r2SCAN run on Ga5AlP4As2 in Cm, monoclinic finished: unit cell volume (24 atoms) = 506.0 Å³
BEEF-vdW run on Si in C2/m finished: unit cell volume = 260.7 Å³, number of atoms in the cell = 12